Computed values

| crystal | space group | system | method | volume [Å³/atom] |
|---|---|---|---|---|
| monoclinic AlGaSSe2 | Cc | -3% biaxial strain in the (001) plane | PBE0-1/3 | 23.0 |
| Na2PbGeSe4 | Cm | +2.25% biaxial strain in the (010) plane | r2SCAN | 25.8 |
| tetragonal Ir3Ti2Ca | P4/mmm | - | PBEsol | 16.2 |
| cubic GaZnRhIr | F-43m | -3% biaxial strain in the (110) plane | r2SCAN | 13.0 |